Calculated properties

Within r²SCAN, the point defect V_O^0 in melilite-type MgBa2Si2O7 (in the oxygen-rich limit) is found to have a ΔE_f of 5.98 eV.
Within r²SCAN, a neutral Se vacancy in PbCuPdSe3 in P212121 (Se-rich) is found to have a ΔE_f of 1.09 eV.
Within PET-OMAD-S (machine-learned potential), the point defect V_Ca^0 (site 1 of 4) in Ca6RhPt intermetallic in Amm2, orthorhombic (vs. pure elements, 24 atoms/cell) is found to have a ΔE_f of 1.87 eV.
Within SCAN, the point defect V_Zr^0 in ZrFeZn4 intermetallic in F-43m, cubic (vs. pure elements, 24 atoms/cell) (remark: doubtful: it includes the strain energy of another functional's geometry) is found to have a ΔE_f of 0.96 eV.
The point defect V_W^0 (site 1 of 5) in W5MoIr5Cu intermetallic in Pm, monoclinic (vs. pure elements, 24 atoms/cell) was studied in PET-MAD-S 1.6 (machine-learned potential), where its ΔE_f equals 2.77 eV.
Within PBEsol, the point defect v_C^0 (next to 2 Nb and 4 V) in vanadium tantalum niobium carbide (V2TaNb2C5) in C2/m, monoclinic (vs. pure elements, 30 atoms/cell) is found to have a ΔE_f of -0.31 eV.
The point defect V_Te^0 in beta-MnTe2O5 (in the tellurium-rich limit) was studied in r²SCAN+U, where its ΔE_f equals 3.61 eV.
Within PET-MAD-S 1.6+D3(BJ) (machine-learned potential), a neutral Ge vacancy in Ba2GeO2Te2 in P21/m (28-atom cell, from the pure elements) is found to have a ΔE_f of 4.63 eV.
A neutral Ag vacancy (13-fold site) in Pd2Ag7 in P-62m (27-atom cell, Ag-rich) was studied in mBEEF (remark: doubtful: it includes the strain energy of another functional's geometry), where its ΔE_f equals 1.00 eV.
Within r²SCAN, a neutral S vacancy in Sr2ZnGe2OS6 in P-421m (site 4e at 0.37 0.87 0.73, S-rich) is found to have a ΔE_f of 1.64 eV.
A neutral Pt vacancy in Pt2NiGe4 in R-3m (28-atom cell, from the pure elements) was studied in r²SCAN, where its ΔE_f equals 1.80 eV.
Within r²SCAN, the point defect V_Sc^0 in Sc5Sb3S in P6_3/mcm, hexagonal (4d (1/3, 2/3, z) with z = 0, Sc-rich chemical potentials) is found to have a ΔE_f of 1.31 eV.